Simulation summary

PET-MAD-S 1.6 (machine-learned potential) predicts that Sn2HgSeTe2 (P-3m1) has a unit cell volume of 176.3 Å³ and a number of formula units Z of 1. r2SCAN+U gives Li2AgCuF6 (P21/c) a unit cell volume (20 atoms) of 223.0 Å³ and a volume per atom of 11.15 Å³. DFT-PBEsol gives Pb7Te6I2 (P-1) a unit cell volume of 537.4 Å³ and a number of atoms in the cell of 15. DFT-PBEsol predicts that Ag2TlO4 (I4_1/a) has a cell volume V of 351.5 Å³ and a number of atoms in the cell of 28. DFT (LDA) gives Ni2PdPt3Sb6 (R-3) a unit cell volume (hexagonal axes, Z = 3) of 682.7 Å³. PET-OMat-S (machine-learned potential) gives MoNb7N8 (P2/m) a conventional cell volume (Z = 1) of 175.7 Å³. hybrid DFT (HSE06) gives ordered Rb0.5K0.5PbBi (P3m1) a unit cell volume (6 atoms) of 249.9 Å³. r2SCAN+D3(BJ) gives BeAg2SnTe3Se (P1) a cell volume (8 atoms) of 226.0 Å³. r2SCAN+rVV10 gives LiScTe2 (R-3m) a unit-cell volume (hexagonal axes, 12 atoms) of 309.1 Å³. DFT-PBE predicts that MnPdGe (P-62m) has a volume of the conventional unit cell (9 atoms) of 136.7 Å³ and a volume per atom of 15.19 Å³. MACE-MPA-0 (machine-learned potential) gives copper cobalt tin sulfide (Fmm2) a unit-cell volume of 623.9 Å³ and a number of formula units Z of 4. PET-OMat-S (machine-learned potential) gives In7P5Sb2 (R3m) a cell volume (hexagonal axes, 42 atoms) of 1223 Å³. MACE-MPA-0 (machine-learned potential) gives Zr2YSe4 (P2/m) a cell volume of 174.4 Å³ and a number of formula units Z of 1. r2SCAN+rVV10 gives Cs2YbI2Br2 (I4/mmm) a conventional cell volume of 604.0 Å³, a number of formula units Z of 2 and a volume per atom of 43.14 Å³. DFT (r2SCAN) predicts that Sc3MoIr2Si3 (Amm2) has a volume of the unit cell (18 atoms) of 286.6 Å³. DFT-PBEsol gives CrNbO4 (Cmmm) a conventional cell volume (Z = 2) of 127.6 Å³.